According to r2SCAN+rVV10, monoclinic CdMg₂Se₃ [No. 15] has a volume of the unit cell of 508.3 Å³ and a number of formula units Z of 4.

According to GGA-PBE, tetragonal AlNi₂Hf₂ [No. 127] has a volume of the unit cell of 160.9 Å³, a number of atoms in the cell of 10 and a volume per atom of 16.09 Å³.

According to PBEsol+D3(BJ), Rb4HCl2Br [P2/m] has a volume of the unit cell (Z = 1) of 262.8 Å³.

At the HSE level, orthorhombic CuAsSe [No. 62] shows a volume of the unit cell of 261.0 Å³ and a number of atoms in the cell of 12.